Computed values

Calculations on Y3HgTe2 [Immm] with linear response in PBEsol yield an electron-phonon coupling strength of 0.27.

Calculations on CaIn [I4/mmm] with linear response in r²SCAN yield an electron-phonon coupling strength of 0.33.

With linear response in r²SCAN, we obtain for Zr4NbN4 [I4/m] an electron-phonon coupling strength of 0.48.